Computed values

Within r2SCAN+rVV10, P2$_{1}$/c Co$_{2}$Al$_{9}$(001) deposited on P4/nmm PrSF(001) (remark: this method failed a lab check: work of separation) is found to have a work of separation of 1.13 J/m².
Rb$_{2}$NaInSb$_{2}$ in Ibam, orthorhombic was studied in r2SCAN+rVV10 shifted to the HSE06 gap, where its calculated onset above band gap equals 0.38 eV, its onset of direct absorption at 10 per μm equals 2.03 eV, its direct absorption at 589 nm equals 12 per μm and its efficiency of an ideal solar cell 0.5 μm thick by direct absorption equals 22.2 %.
Within r2SCAN+U, Li$_{2}$FeV(P$_{2}$O$_{7}$)$_{2}$ in P1, triclinic is found to have a Curie temperature of 5.8 K, a mean field temperature of 10 K and a Curie Weiss temperature of -13 K.
Within r2SCAN+U+rVV10 shifted to the HSE06 gap, CsScVI$_{6}$ in P312, trigonal is found to have an onset of direct absorption at 1 per μm of 3.08 eV, a calculated onset above band gap of 0.08 eV, an onset of direct absorption at 10 per μm of 3.89 eV, a direct absorption at 589 nm of 0.00 per μm and an efficiency of an ideal solar cell 0.5 μm thick by direct absorption of 2.5 %.
Ni2RuSe4 in P-1 was studied in DFT (r2SCAN), where its unscreened plasma energy of free electrons equals 2.64 eV, its least unscreened plasma energy over polarisations equals 2.31 eV, its lowest plasmon equals 21.25 eV, its sunlight absorbed by an opaque piece equals 47 %, its daylight through a 10 nm film equals 28 % and its width of hyperbolic range equals 0.00 eV.
Zr3Bi in I-4 was studied in DFT (r2SCAN) (remark: metallic, and in good metals electrons carry most of the heat), where its bulk over shear modulus equals 2.30, its longitudinal sound speed equals 4.39 km/s, its transverse sound speed equals 2.30 km/s, its mean sound speed equals 2.57 km/s, its Debye temperature equals 265 K and its minimum lattice thermal conductivity equals 0.60 W/(m K).
Within optB88-vdW, WMoPt$_{4}$ in P4/mmm, tetragonal (remark: without LO-TO splitting) is found to have a top optical phonon of 228 cm-1.
C$_{12}$H$_{10}$FN$_{3}$O in P2$_{1}$, monoclinic was studied in r2SCAN + SOC, where its valence spin splitting equals 0.00 meV and its conduction spin splitting equals 0.00 meV.